Q: What does DFT-r2SCAN give for Al4Pt5Pd4 (space group I4/m, No. 87)?
A: The Drude plasma energy ħΩ_p is 3.92 eV, the r.m.s. Fermi speed is 4.88 ×10⁵ m/s, the ρλ is 17.8 ×10⁻¹⁶ Ω m², the plasma frequency along the direction where it is lowest is 3.49 eV, the maximum plasma energy ħω_p is 4.12 eV and the resistivity scaling figure of merit ρλ for the best axis is 17.3 ×10⁻¹⁶ Ω m².

Q: What does DFT-r2SCAN give for Ni21Si2B6 (space group Fm-3m)?
A: The D(EF) is 0.54 per eV per atom.

Task: estimate the DFT-r2SCAN result for TiCr2Te4 (space group Cm, No. 8).
Answer: V/N 25.3 Å³ per atom

Q: What does DFT-r2SCAN give for Lu5Pd2In4 (space group Pbam)?
A: The 5d-projected local density of states at the Fermi level per eV per lutetium atom is 0.64, the 4f-projected local density of states at the Fermi level per eV per lutetium atom is 0.002, the 4d-projected local density of states at the Fermi level per eV per palladium atom is 0.11, the 5s-projected local density of states at the Fermi level per eV per indium atom is 0.033 and the 5p-projected local density of states at the Fermi level per eV per indium atom is 0.34.

Q: What does r²SCAN+rVV10 give for the 121Sb Mössbauer spectrum of Rb2BaPbSb2 (space group Pmc21)?
A: The mean isomer shift δ with respect to InSb is 0.30 mm/s.

Q: What does DFT-PBEsol give for Al4PN3 (space group P-43m, No. 215)?
A: The vL (polycrystal) is 9.423 km/s, the polycrystalline transverse sound velocity is 5.247 km/s and the ΘD (elastic) is 747.1 K.

Task: estimate the DFT-r2SCAN result for pyrargyrite (Ag3SbS3).
Answer: S-site Vzz 9.37 ×10²¹ V/m², electric field gradient asymmetry η at the sulfur nucleus 0.10, magnitude of the S quadrupole coupling constant 15.7 MHz and highest zero-field quadrupole resonance frequency of the S nuclei 7.87 MHz

Q: What does r²SCAN+rVV10 with HSE06 band edges give for Te on Bi's site in Bi2WO4(TeO3)2 (space group C2/c)?
A: The ZPL energy for hole capture by the -3 charge state is 2.58 eV, the Franck–Condon relaxation energy on hole trapping by the -3 charge state is 0.85 eV, the average vibrational quantum for hole capture by a center of charge -3 is 38 meV, the classical barrier height Eb for nonradiative h⁺ capture at q = -3 is 0.88 eV, the photoluminescence peak energy for radiative recombination of a valence-band hole with the defect in charge state -3 is 1.73 eV and the luminescence band width at 300 K for capture of a hole by the defect with charge -3 is 0.53 eV.

Task: estimate the HISS+SOC result for SrAg2Te2 (space group P-3m1).
Answer: conduction-band effective mass 0.15 mₑ

Q: What does DFT-PBEsol give for a (100) surface slab of CoSmGe (thickness ~11 Å, Sn replacing the outermost Ge atoms) (remark: doubtful)?
A: The workfunction is 4.28 eV.

Q: What does PET-OMAD-S (machine-learned potential) give for AlAuPd2 (space group P4/mmm, No. 123)?
A: The lowest ω_opt(Γ) (< 0 if imaginary) is 92.88 1/cm.

Task: estimate the DFT-r2SCAN result for pseudowollastonite-type BaGeO3.
Answer: stiffness coefficient c11 84.7 GPa, stiffness coefficient c12 38.7 GPa, stiffness coefficient c13 53.3 GPa, stiffness coefficient c22 84.7 GPa, stiffness coefficient c23 54.5 GPa and stiffness coefficient c33 125 GPa

Q: What does DFT (LDA) give for TiSi2O6 (space group C2) (+1.2% uniaxial strain along [010])?
A: The calculated minimum direct band gap is 4.543 eV.

Task: estimate the DFT-r2SCAN result for Zn3Ir2Sr (space group Cmcm, No. 63) (remark: metallic, and in good metals electrons carry most of the heat).
Answer: bulk modulus divided by modulus of rigidity 3.16, longitudinal elastic wave velocity (vl) 3.82 km/s, transverse sound velocity 1.80 km/s, average sound velocity 2.03 km/s, Debye temperature (ΘD) 228 K and minimum lattice thermal conductivity 0.59 W/mK

Task: estimate the PBEsol on HSE06 bands with spin–orbit coupling result for cubic SnCa2 (space group Fm-3m, No. 225).
Answer: μn (directional avg., T = 300 K) 136.7 cm2/V·s, μn (∥ stress, 300 K) 136.7 cm2/V·s, average electron mobility perpendicular to the stress at 300 K 136.7 cm2/V·s, directionally averaged hole mobility at 300 K 12.03 cm2/V·s, hole mobility along the stress direction at 300 K 12.03 cm2/V·s and mean transverse hole mobility μh (⊥ loading axis, T = 300 K) 12.03 cm2/V·s

Q: What does r²SCAN+rVV10 give for PbBAsS4 (space group P2_1, No. 4)?
A: The V/N is 22.6 Å³ per atom.